DFT results

1. Mg5CdS2Se2Te2 (P1): PET-OMAD-S (machine-learned potential) atomic volume 27.3 Å³/atom
2. K2LaAcS4 (P2/m): r²SCAN+rVV10 formation energy from the elements -2.19 eV per atom
3. ZnNi2SbO6 (R3): r²SCAN+U incompressibility 181 GPa
4. CsCa3O (P4/nmm), (104) surface: r2SCAN meta-GGA (remark: perhaps lowered by a distortion) specific surface energy 0.14 J/m^2
5. TbCoSi2 (Cmcm): r2SCAN meta-GGA occupation n_5d per Tb atom 2.3, E_F-referenced center of mass of the occupied Tb 5d partial DOS -2.89 eV, occupation n_3d per Co atom 8.1, E_F-referenced center of mass of the occupied Co 3d partial DOS -1.73 eV, occupation n_3p per Si atom 2.9, E_F-referenced center of mass of the occupied Si 3p partial DOS -3.56 eV
6. MgZn3Se3Te (Cm): r2SCAN meta-GGA electron band mass 0.15 m_0
7. Ca3Ag4In4 (Immm): r2SCAN meta-GGA average volume of calcium atoms by Bader partitioning 15.7 Å3, average volume of silver atoms by Bader partitioning 28.7 Å3, average volume of indium atoms by Bader partitioning 26.7 Å3
8. La3RuBi (P63/mmc): r²SCAN+rVV10 principal EFG component V_zz at the La site 6.88 ×10²¹ V/m², EFG asymmetry parameter η at the La site 0.76, absolute value of eQV_zz/h at the lanthanum nucleus 34.3 MHz, highest La NQR frequency 6.89 MHz, principal EFG component V_zz at the Ru site -13.2 ×10²¹ V/m², EFG asymmetry parameter η at the Ru site 0.00
9. ordered Ba0.5Sr0.5F (R-3m): HSE06 hybrid DFT calculated VBM–CBM gap 0.00 eV
10. glassy 60.1SnO2-23.1In2O3-16.8Ga2O3 (mol%): r²SCAN+rVV10 (remark: a learned potential made the glass; this method failed its lab check; its conductivities tend to be low) vibrational thermal conductivity at 600 K in the Allen–Feldman model 0.937 W m⁻¹ K⁻¹
11. CaFeOSe (Pnma): r2SCAN meta-GGA (remark: without LO-TO splitting) maximum zone-center phonon frequency (no LO-TO splitting) 587 1/cm
12. chalcopyrite BeSnP2: r2SCAN meta-GGA band gap pressure coefficient -22.6 meV/GPa, calculated change in band gap per unit volumetric strain 1.78 eV, calculated dE_g^dir/d ln V 2.20 eV, bulk modulus 79.0 GPa
13. K2O(111) [Fm-3m]/C(111) [Fd-3m] interface: r²SCAN+rVV10 with HSE06 band edges valence band offset of K2O with respect to C 1.80 eV, conduction band offset of K2O with respect to C -0.286 eV
14. NaNdSe2 (R-3m), electrons: r²SCAN+SOC thermopower at 300 K for a doping level of 1e+18 cm⁻³ -521 μV K⁻¹, thermopower at 300 K for a doping level of 1e+19 cm⁻³ -324 μV K⁻¹, thermopower at 300 K for a doping level of 1e+20 cm⁻³ -145 μV K⁻¹, thermopower at 300 K for a doping level of 1e+21 cm⁻³ -39 μV K⁻¹
15. alpha-GaPO4, sulfur substitutional on oxygen (S_O), 6c site (0.13, 0.73, 0.8): r²SCAN with HSE06 band edges zero-phonon transition energy for electron capture by the q = +1 defect 5.05 eV, reorganisation energy λ for electron capture by a centre of charge +1 1.10 eV, avg. phonon energy (e⁻ capture at q = +1) 73 meV, lower bound to the Huang-Rhys S factor for electron capture at a centre in charge state +1 15.1, E_em (radiative e⁻ capture, initial charge +1) 3.95 eV
16. Mg2Zr3Rh3 (P63/mcm): r2SCAN meta-GGA (remark: metallic, and in good metals electrons carry most of the heat) B/G ratio 3.52, longitudinal wave velocity 4.92 km/s, transverse wave speed c_T 2.23 km/s, average speed of sound 2.52 km/s, characteristic Debye temperature Θ 285 K, theoretical minimum κ_L 0.76 W m⁻¹ K⁻¹
17. ZrMoGe (Pnma): r2SCAN meta-GGA percent change in lattice parameter a per 1% change in volume 0.30, per cent change in b-axis length for a unit-cell volume change of 1 per cent 0.41, percent change in lattice parameter c per 1% change in volume 0.29
18. NaAlTe2 (I-42d): DFT-LDA reciprocal of the direction-averaged inverse hole effective mass 0.430 m_0, elastic tensor component C11 55.74 GPa, elastic tensor component C12 24.26 GPa, elastic tensor component C13 22.77 GPa, elastic tensor component C33 18.99 GPa
19. Zr3Pt2Ga4 (C2/m): r2SCAN meta-GGA electronic density of states N(E_F) with SO coupling 0.35 per eV per atom
20. Cu2VO3(AsO4) (Cm): HSE06 hybrid DFT calculated VBM–CBM gap 3.63 eV
21. ZrTiVN4 (Cmc21): PET-OMat-S (machine-learned potential) Debye temperature (elastic) 750.5 K
22. CsRbLi2Zn2O4 (C222), -2% [001] uniaxial strain: r2SCAN meta-GGA maximum first-shell bond length around cesium 3.891 Å, average strain perpendicular to the loading direction 0.458 %
23. TiTaFe4 (P-3m1): r2SCAN meta-GGA magnetisation μ_0M 1.12 T, spin polarisation at the Fermi level 32 %
24. ReCl3 (R-3m), at 300 kelvin: r²SCAN+rVV10 lattice thermal conductivity κ_L 0.90 W m⁻¹ K⁻¹, isotopically pure lattice thermal conductivity 0.91 W m⁻¹ K⁻¹, lattice thermal conductivity κ_L for 100 nm grains 0.69 W m⁻¹ K⁻¹, lattice thermal diffusivity α_L 0.61 mm²/s, C_V 1.47 MJ/(m³ K), heat-capacity-weighted anharmonic linewidth-to-frequency ratio in percent 1.6
25. R3c BiFeO3(11-20) on Pnma Sb2Se3(100): r²SCAN+rVV10 with HSE06 band edges valence band offset of BiFeO3 with respect to Sb2Se3 -1.48 eV, conduction band offset of BiFeO3 with respect to Sb2Se3 0.559 eV
26. CaTiSiO5 (C2/c): r2SCAN meta-GGA 11 component of the elastic stiffness tensor in Voigt notation 208 GPa, 12 component of the elastic stiffness tensor in Voigt notation 80.6 GPa, 13 component of the elastic stiffness tensor in Voigt notation 65.4 GPa, 22 component of the elastic stiffness tensor in Voigt notation 331 GPa, 23 component of the elastic stiffness tensor in Voigt notation 91.3 GPa, 33 component of the elastic stiffness tensor in Voigt notation 257 GPa
27. CoGaV3Se8 (R3m), at 300 kelvin: r2SCAN meta-GGA a-axis lattice thermal conductivity of a single 100 nm grain 3.1 W m⁻¹ K⁻¹, b-axis lattice thermal conductivity of a single 100 nm grain 3.1 W m⁻¹ K⁻¹, lattice thermal conductivity along the c axis within a single 100 nm grain 2.3 W m⁻¹ K⁻¹
28. La2Zr2O7(110) [Fd-3m] deposited on ScNiSb(110) [F-43m]: r²SCAN+rVV10 work of separation (WoS) 0.940 J/m^2, shortest interatomic distance across the interface 2.00 Å, interface dipole Δ -1.29 eV
29. Gd2Mn2C3 (C2/m), double counting: fixed, bands: pbesol, kelvin: 600: PBEsol+DMFT at 600 K with a fixed double counting, paramagnetic, with an assumed rate for phonons (remark: with mostly assumed scattering) DMFT-calculated dc resistivity in the PM phase at 600 K 114 uOhm cm, Seebeck coefficient S of the paramagnetic phase at T = 600 K from DMFT -6 μV K⁻¹
30. Sr2N2Cl (C2/c), at the lattice parameters of Ba2N2Cl: PET-OMAD-S (machine-learned potential) (remark: without LO-TO splitting) maximum zone-center phonon frequency (no LO-TO splitting) 1222 1/cm
31. Li2GdDyF8 (I-4): HSE06 hybrid DFT (remark: 4f levels left out) calculated E_g^dir 10.12 eV
32. Hf2PtAl2 (P4/mbm): HSE06 hybrid DFT DOS within ~0.4 eV of E_F 0.261 states/eV per atom